{"compound": "V3WIr4", "space_group": "Imm2, No. 44", "method": "DFT (PBEsol)", "volume of the conventional unit cell [Å³]": 221.1, "number of atoms in the cell": 16, "volume per atom [Å³]": 13.82}
{"compound": "HfSSe", "space_group": "P2/m, No. 10", "method": "optB88-vdW", "volume of the unit cell (Z = 2) [Å³]": 142.7, "volume per atom [Å³]": 23.79}